## Ti2Co3Ag2 (space group R3m)
EAM (force field) results
unit cell volume (hexagonal axes, 21 atoms): 311.0 Å³

## YAl3O6 (space group R3)
PET-OMAD-S (machine-learned potential) results
unit-cell volume (hexagonal axes, Z = 3): 289.0 Å³

## zircon-type CeSiO4
r2SCAN+rVV10 results
volume of the conventional unit cell: 302.6 Å³
number of atoms in the cell: 24

## Zr2Ir3In2 (space group R-3m)
BEEF-vdW results
unit cell volume (hexagonal axes): 413.3 Å³
number of atoms in the cell: 21
volume per atom: 19.68 Å³

## Cu2TcI6 (space group R-3)
r2SCAN meta-GGA results
unit cell volume (hexagonal axes): 916.4 Å³
number of formula units Z: 3

## Pt2GeSiTe2 (space group P21)
r2SCAN meta-GGA results
unit cell volume (12 atoms): 243.8 Å³

## HfZrMo4N6 (space group P312)
r2SCAN meta-GGA results
conventional cell volume: 127.5 Å³
number of formula units Z: 1

## PtAl2SnO6 (space group R3)
r2SCAN meta-GGA results
unit-cell volume (hexagonal axes, 30 atoms): 311.6 Å³

## PbGe2Se3 (space group P-3m1)
DFT (PBEsol) results
unit-cell volume: 141.3 Å³
number of atoms in the cell: 6

## Sc2Re3Al (space group P6_3/mmc)
r2SCAN meta-GGA results
volume of the unit cell (Z = 2): 204.5 Å³
volume per atom: 17.04 Å³

## Hg3AsS4Cl (space group P6_3mc)
HSE06 hybrid DFT results
cell volume (18 atoms): 466.6 Å³

## Ni4CuAl3 (space group R-3m)
r2SCAN meta-GGA results
unit cell volume (hexagonal axes): 275.8 Å³
number of atoms in the cell: 24

## LiMgPdSn-type VMnCoAl
DFT (PBE) results
cell volume: 188.4 Å³
number of atoms in the cell: 16

## Cs2FeCl6 (space group Fm-3m)
r2SCAN+U results
cell volume (36 atoms): 1076 Å³

## Mg2PI (space group R-3m)
PET-OMat-S+D3(BJ) (machine-learned potential) results
cell volume (hexagonal axes): 272.2 Å³
number of atoms in the cell: 12
volume per atom: 22.69 Å³

## ZnAu3GaSe4 (space group P1)
r2SCAN+rVV10 results
volume of the conventional unit cell (Z = 1): 213.0 Å³

## Ti10PbSi (space group C2/m)
r2SCAN meta-GGA results
unit cell volume (Z = 2): 412.2 Å³

## SrAgP (space group P-6m2)
SevenNet-0 (machine-learned potential) results
cell volume V (Z = 1): 71.94 Å³
volume per atom: 23.98 Å³

## Ag3BiO4 (space group P-43m)
DFT (PBEsol) results
unit-cell volume (8 atoms): 134.0 Å³

## Sc5Rh2In4 (space group Pbam)
r2SCAN meta-GGA results
unit cell volume: 450.6 Å³
number of atoms in the cell: 22

## LuTi8O6 (space group P2/m)
r2SCAN meta-GGA results
volume of the unit cell (Z = 1): 189.1 Å³
volume per atom: 12.61 Å³

## ScRh2Tl (space group Fm-3m)
r2SCAN meta-GGA results
volume of the unit cell: 268.3 Å³
number of formula units Z: 4

## CaYAlO4 (space group I4mm)
r2SCAN meta-GGA results
unit cell volume: 156.2 Å³
number of atoms in the cell: 14

## IrIn4 (space group I4/mmm)
r2SCAN meta-GGA results
volume of the conventional unit cell: 245.2 Å³
number of atoms in the cell: 10